Computed values

1. MgV2O6 (space group Amm2): r2SCAN largest shear thickness coupling k2 6.3 %, largest clamped film e31f 0.36 C/m², largest harvesting figure 3.3 GPa
2. BaGeB2Se6 (space group P1): r2SCAN largest shear thickness coupling k2 8.0 %, largest clamped film e31f 0.65 C/m², largest harvesting figure 4.0 GPa
3. ScRuSbO6 (space group P4_2nm): r2SCAN and HSE06 largest shear thickness coupling k2 0.7 %, largest clamped film e31f 0.51 C/m², largest harvesting figure 1.9 GPa
4. gamma-MnP4: r2SCAN largest shear thickness coupling k2 0.0 %, largest clamped film e31f 0.14 C/m², largest harvesting figure 0.1 GPa
5. CuGa3As2Te2 (space group P-4m2): r2SCAN+rVV10 and r2SCAN largest shear thickness coupling k2 0.5 %, largest clamped film e31f 0.17 C/m², largest harvesting figure 0.2 GPa
6. Rb2Ca2Si3O9 (space group Pc): r2SCAN largest shear thickness coupling k2 4.0 %, largest clamped film e31f 0.40 C/m², largest harvesting figure 2.6 GPa
7. MgCdSe2 (space group P3m1): r2SCAN+rVV10 and r2SCAN largest shear thickness coupling k2 4.5 %, largest clamped film e31f 0.37 C/m², largest harvesting figure 1.9 GPa
8. HoAgTe2 (space group P-42_1m): r2SCAN+rVV10 and r2SCAN largest shear thickness coupling k2 2.2 %, largest clamped film e31f 0.58 C/m², largest harvesting figure 2.3 GPa
9. FeAlTiO5 (space group Cmc21): r2SCAN+U and HSE06 largest shear thickness coupling k2 0.7 %, largest clamped film e31f 0.31 C/m², largest harvesting figure 0.67 GPa
10. MnIn2Se2S2 (space group C2): r2SCAN+rVV10 and PBEsol+U largest shear thickness coupling k2 2.6 %, largest clamped film e31f 0.31 C/m², largest harvesting figure 1.0 GPa
11. BaYSi4N7 (space group P6_3mc): r2SCAN largest shear thickness coupling k2 0.2 %, largest clamped film e31f 0.26 C/m², largest harvesting figure 0.62 GPa
12. Cd4SeS3 (space group Pmn2_1): r2SCAN+rVV10 and r2SCAN largest shear thickness coupling k2 5.7 %, largest clamped film e31f 0.47 C/m², largest harvesting figure 2.6 GPa
13. Zn3MnS4 (space group P3m1): r2SCAN and HSE06 largest shear thickness coupling k2 0.8 %, largest clamped film e31f 0.20 C/m², largest harvesting figure 0.58 GPa
14. SiTe2 (space group I-42d): r2SCAN+rVV10 and r2SCAN largest shear thickness coupling k2 0.3 %, largest clamped film e31f 0.10 C/m², largest harvesting figure 0.1 GPa
15. kesterite Cu2ZnGeS4 (space group I-4): r2SCAN largest shear thickness coupling k2 0.2 %, largest clamped film e31f 0.11 C/m², largest harvesting figure 0.1 GPa
16. half-Heusler HfIrSb: r2SCAN largest shear thickness coupling k2 0.2 %, largest clamped film e31f 0.21 C/m², largest harvesting figure 0.24 GPa